First-principles data

Li2InAlSe4 [I-4] / DFT-PBE / volume of the conventional unit cell: 407.5 Å³ / number of atoms in the cell: 16 / volume per atom: 25.47 Å³
BaAl2TeI6 [P1, no. 1] / r2SCAN+rVV10 / unit cell volume: 466.9 Å³ / number of formula units Z: 1
Ca5Bi3O [I4/mcm, no. 140] / DFT-r2SCAN / unit cell volume (Z = 4): 1028 Å³
BaCu2B2 [I4/mmm, no. 139] / vdW-DF-cx / cell volume (10 atoms): 158.3 Å³ / volume per atom: 15.83 Å³
NaLaAg10 [P6/mmm, no. 191] / PET-OMat-S (machine-learned potential) / conventional cell volume: 258.4 Å³ / number of formula units Z: 1
LaPd5 [F-43m, no. 216] / vdW-DF-cx / unit-cell volume (Z = 4): 421.4 Å³
Rb2BrI [P4/mmm, no. 123] / DFT-PBEsol / unit cell volume: 179.0 Å³ / number of atoms in the cell: 4
NbCu4 [I4/m, no. 87] / DFT-r2SCAN / unit cell volume (10 atoms): 128.3 Å³
Mg3ZnO4 [P3m1] / MACE-MPA-0 (machine-learned potential) / conventional cell volume: 97.80 Å³ / number of formula units Z: 1
KLaTi2O6 [Fm-3m, no. 225] / SevenNet-l3i5 (machine-learned potential) / unit cell volume: 486.3 Å³ / number of formula units Z: 4
Ta4V4Pd [Cm] / DFT-r2SCAN / cell volume: 280.3 Å³ / number of atoms in the cell: 18 / volume per atom: 15.57 Å³
V4W2Zn3C3 [C2/c, no. 15] / DFT-r2SCAN / cell volume: 586.1 Å³ / number of atoms in the cell: 48